DFT-r2SCAN predicts that L21 Zn2AuCu has a ρ of 11.49 g/cm³, an energy relative to competing phases of 15 meV/atom, an atomization energy per atom of 2.72 eV atom⁻¹ and a density of states at the Fermi energy of 0.23 per eV per atom.
DFT-PBEsol predicts that rhombohedral ZnCO3 (R-3c) (at the lattice parameters of CdCO3) (remark: doubtful) has a mh* (harmonic average over directions) of 2.112 m₀.
r²SCAN+rVV10 gives rhombohedral GaLaSe2 (R-3m) a ρ of 5.23 g/cm³, an energy relative to competing phases of 210 meV/atom and an atomization energy per atom of 4.60 eV atom⁻¹.
HSE06, on the structure from r²SCAN, of the electrons alone, at long wavelengths predicts that orthorhombic BaCl2O4 (Imm2) has a HSE06 birefringence of 0.263 and a n_HSE06 of 1.623.